Simulation summary

Ac3 O7 Ta1 (Cmcm, orthorhombic); r²SCAN; m$_{e}$* along c: 0.79 m₀; conduction-band effective mass along a: 14 m₀; electron effective mass along the b axis: 21 m₀
PdSe2Cl6 (C2/c); r²SCAN+rVV10; m$_{e}$* along c: 0.52 m₀; electron effective mass m* parallel to the reciprocal axis a*: 1.9 m₀; electron effective mass along the b axis: 43 m₀
Ca1 Cu2 O2 (I4$_{1}$/amd, tetragonal); r²SCAN; electron effective mass in the ab plane: 0.24 m₀; m$_{e}$* along c: 0.39 m₀
Br8 Cd3 Cu2 (C2/m, monoclinic); r²SCAN+rVV10; electron effective mass along the b axis: 0.26 m₀; m$_{e}$* along c: 0.26 m₀; electron effective mass m* parallel to the reciprocal axis a*: 0.31 m₀
C1 Hf1 K1 O7 P1 (P2$_{1}$, monoclinic); r²SCAN; electron effective mass along the b axis: 2.7 m₀; conduction-band effective mass along a: 7.3 m₀
As1 Cd1 O4 Rb1 (R$\bar{3}$, rhombohedral); r²SCAN; electron effective mass in the ab plane: 0.38 m₀; m$_{e}$* along c: 0.70 m₀
NH4Sn(HPO4)F (Pnma); r²SCAN+rVV10; conduction-band effective mass along a: 0.30 m₀; electron effective mass along the b axis: 0.96 m₀; m$_{e}$* along c: 45 m₀
CsRbH2 (P4/mmm); r²SCAN+rVV10; electron effective mass in the ab plane: 0.51 m₀; m$_{e}$* along c: 0.48 m₀
Na3Ca2TaO6 (Fddd); r²SCAN; conduction-band effective mass along a: 0.83 m₀; m$_{e}$* along c: 1.5 m₀; electron effective mass along the b axis: 1.9 m₀
O3 Ti1 V1 (P1, triclinic); r²SCAN+U; effective electron mass at 19° to the [1$\bar{1}$0] direction: 4.0 m₀; effective electron mass at 14° to the [10$\bar{1}$] direction: 4.3 m₀; effective electron mass at 9° to the [111] direction: 7.2 m₀
Br2 I4 K2 V1 (C2/m, monoclinic); r²SCAN+U+rVV10; electron mass 7° off the a-axis: 2.2 m₀; electron effective mass along the b axis: 3.0 m₀; electron effective mass along a direction 7° from the reciprocal axis c*: 3.2 m₀
brownmillerite Sr$_{2}$Mn$_{2}$O$_{5}$ (Ima2, orthorhombic); r²SCAN+U; m$_{e}$* along c: 0.70 m₀; electron effective mass along the b axis: 2.5 m₀; conduction-band effective mass along a: 39 m₀
KB5O7(OH)2·H2O (P21/c); r²SCAN+rVV10; electron effective mass along the b axis: 0.53 m₀; electron mass 2° off the a-axis: 0.56 m₀; electron effective mass along a direction 2° from the reciprocal axis c*: 0.64 m₀
S6 Tl3 Tm1 Y2 (C2/m, monoclinic); r²SCAN+rVV10; conduction-band effective mass normal to the (001) plane: 0.67 m₀; electron effective mass along the b axis: 1.1 m₀; conduction-band effective mass along a: 1.1 m₀
B3 Ca1 Ga1 O7 (Cmme, orthorhombic); r²SCAN; m$_{e}$* along c: 0.60 m₀; electron effective mass along the b axis: 0.67 m₀; conduction-band effective mass along a: 0.69 m₀
CsNa2AgCl4 (Cmcm); r²SCAN+rVV10; conduction-band effective mass along a: 0.42 m₀; electron effective mass along the b axis: 0.47 m₀; m$_{e}$* along c: 0.50 m₀
C$_{12}$H$_{9}$ClFNO$_{3}$ (P$\bar{1}$, triclinic); r²SCAN+rVV10; electron mass 9° off the a-axis: 1.6 m₀; effective electron mass at 19° to the [10$\bar{1}$] direction: 2.5 m₀
Rb6SrBr8 (R-3); r²SCAN+rVV10; electron effective mass in the ab plane: 0.40 m₀; m$_{e}$* along c: 0.38 m₀
Br2 Cl4 Cs2 Os1 (I4/mmm, tetragonal); r²SCAN+rVV10; electron effective mass in the ab plane: 18 m₀; m$_{e}$* along c: 11 m₀
akimotoite (MgSiO3) (R-3); r²SCAN; electron effective mass in the ab plane: 0.40 m₀; m$_{e}$* along c: 0.43 m₀
Br6 Os1 Rb2 (I4/mmm, tetragonal); r²SCAN+rVV10; electron effective mass in the ab plane: 8.6 m₀; m$_{e}$* along c: 4.2 m₀
Mn1 O4 Zr1 (P2/c, monoclinic); r²SCAN+U; effective electron mass m*$_{e}$ (∥ [10$\bar{1}$]): 1.2 m₀; effective electron mass at 4° to the [101] direction: 2.3 m₀; electron effective mass along the b axis: 5.2 m₀
NbV3O10 (P-4m2); r²SCAN+rVV10; electron effective mass in the ab plane: 1.1 m₀
Bi1 Cl6 Fr1 Mn1 (P312, trigonal); r²SCAN+U+rVV10; electron effective mass in the ab plane: 1.2 m₀; m$_{e}$* along c: 3.3 m₀
Ce4 S12 Si3 (R3c, rhombohedral); r²SCAN; m$_{e}$* along c: 27 m₀
Br6 Hg1 In2 Na2 (C2/m, monoclinic); r²SCAN+rVV10; electron effective mass along the b axis: 0.50 m₀; electron effective mass m* parallel to the reciprocal axis a*: 0.58 m₀; m$_{e}$* along c: 0.78 m₀
Pr1 Se6 Tl3 Y2 (C2/m, monoclinic); r²SCAN+rVV10; conduction-band effective mass along a: 0.52 m₀; electron effective mass along the b axis: 0.61 m₀; conduction-band effective mass normal to the (001) plane: 5.5 m₀
Ba3 In2 O9 Te1 (Immm, orthorhombic); r²SCAN; conduction-band effective mass along a: 0.24 m₀; electron effective mass along the b axis: 0.25 m₀; m$_{e}$* along c: 0.25 m₀
SrAg2F4 (C2/m); r²SCAN; electron effective mass along the b axis: 0.58 m₀; electron m* at 2° relative to the c axis: 0.62 m₀; m$_{n}$* at 2° to the bc-plane normal: 0.79 m₀
Bi1 Cu1 O8 W2 (P$\bar{1}$, triclinic); r²SCAN; effective electron mass at 16° to the [1$\bar{1}$0] direction: 1.1 m₀; effective electron mass at 14° to the [11$\bar{1}$] direction: 1.3 m₀; effective electron mass at 14° to the [111] direction: 3.4 m₀
C$_{10}$H$_{16}$N$_{4}$O$_{7}$Zn (P$\bar{1}$, triclinic); r²SCAN+rVV10; electron effective mass along a direction 7° from the reciprocal axis c*: 3.6 m₀; effective electron mass along a direction 10° from [010]: 7.4 m₀; m$_{n}$* at 13° to the bc-plane normal: 9.3 m₀
I6 Rb1 Tl2 Tm1 (R3, rhombohedral); r²SCAN+rVV10; electron effective mass in the ab plane: 3.3 m₀; m$_{e}$* along c: 1.9 m₀